## TiNb2TaC3 in R3m
DFT (PBEsol) results
unit cell volume (hexagonal axes): 251.7 Å³
number of formula units Z: 3

## Ta5WCo4 in P4/mmm
r2SCAN meta-GGA results
conventional cell volume: 145.7 Å³
number of formula units Z: 1
volume per atom: 14.56 Å³

## InAl2P3 in P3m1
PET-OMat-S (machine-learned potential) results
unit cell volume: 135.6 Å³
number of atoms in the cell: 6

## Mn2GeTe4 in I-42m
SevenNet-l3i5 (machine-learned potential) results
remark: doubtful: it relaxed to a cell whose proportions differ from the given one's by over 8%
volume of the conventional unit cell: 468.8 Å³
number of formula units Z: 2

## ThRh2In2 in Cmc21
rev-vdW-DF2 results
unit-cell volume: 424.0 Å³
number of atoms in the cell: 20

## Co4(TeO6)(TeO3)2 in P-1
r2SCAN+U+rVV10 results
cell volume V (19 atoms): 234.8 Å³
volume per atom: 12.36 Å³

## BaBe13 in Fm-3c
r2SCAN meta-GGA results
unit-cell volume: 1202 Å³
number of atoms in the cell: 112

## HfPtGe in P-62m
rev-vdW-DF2 results
unit cell volume: 154.3 Å³
number of atoms in the cell: 9

## Ti2NbVSi4 in Pmmm
DFT (PBEsol) results
unit cell volume: 112.9 Å³
number of formula units Z: 1

## CsCl-type TiAu
TPSS results
cell volume: 34.38 Å³
number of atoms in the cell: 2

## BaZnTe2O7 in Ama2
r2SCAN meta-GGA results
volume of the conventional unit cell (Z = 4): 627.0 Å³
volume per atom: 14.25 Å³

## Nb5S4 in I4/m
r2SCAN+D4 results
unit cell volume: 308.7 Å³
number of formula units Z: 2

## Pt
rSCAN results
unit-cell volume: 61.35 Å³
number of atoms in the cell: 4

## TaW4Ru in P-3m1
DFT (PBEsol) results
cell volume: 93.66 Å³
number of formula units Z: 1

## LaP2O6F in P-1
r2SCAN+rVV10 results
cell volume: 264.4 Å³
number of formula units Z: 2

## NiCoO2 in R-3m
DFT (PBE) results
unit cell volume (hexagonal axes): 116.8 Å³
number of formula units Z: 3
volume per atom: 9.730 Å³

## Ge2Si in I4/mmm
GFN1-xTB (tight binding) results
remark: doubtful: it relaxed to a cell whose proportions differ from the given one's by over 8%
volume of the conventional unit cell (Z = 2): 126.8 Å³

## wurtzite ZnTe in P63mc
r2SCAN+D3(BJ)-ATM results
volume of the unit cell: 112.8 Å³
number of atoms in the cell: 4

## Hf6CoBe2 in Immm
r2SCAN meta-GGA results
unit cell volume (36 atoms): 652.3 Å³

## La2Fe2P2N in C2/m
r2SCAN meta-GGA results
cell volume V: 244.9 Å³
number of atoms in the cell: 14
volume per atom: 17.49 Å³

## NaCuS in P4/nmm
optB88-vdW results
unit cell volume (6 atoms): 101.2 Å³

## MgHfPt2As2 in I-42d
r2SCAN meta-GGA results
unit cell volume: 457.5 Å³
number of formula units Z: 4

## NaBiHf2O6 in Imm2
HSE06 hybrid DFT results
conventional cell volume (Z = 2): 264.4 Å³
volume per atom: 13.22 Å³

## La4Au2Ag3 in P-3m1
r2SCAN meta-GGA results
cell volume: 232.5 Å³
number of atoms in the cell: 9